DFT results

orthorhombic Y2Co3Ga9 in Cmcm, orthorhombic by r2SCAN, with independent particles → k (film, λ = 365 nm) 3.15, n_film(365 nm) 3.02
tetragonal LaSc2Al3 in P4/mmm, tetragonal by PBEsol → density of states N(E) averaged over approximately EF ± 0.2 eV 0.511 states/eV per atom, polycrystalline shear modulus in the Voigt-Reuss-Hill approximation 39.02 GPa, polycrystalline Young's modulus (Hill) 98.60 GPa, C11 84.37 GPa, C12 59.76 GPa, C13 60.19 GPa
La2Ti2O7 in P21 by HSE06 → electronic part of the relative permittivity (εel) 4.74, index of refraction (n) 2.18, birefringence Δn 0.085, reflectance in the transparent region below the gap 0.137, electronic polarizability 18.6 Å³ per formula unit
orthorhombic Y2RuIrGa4 in Amm2, orthorhombic by r2SCAN → electric field gradient Vzz at Ru -2.72 ×10²¹ V/m², η of the EFG at Ru 0.67, abs(CQ) for Ru 30.2 MHz, highest nuclear quadrupole resonance frequency of ruthenium 8.44 MHz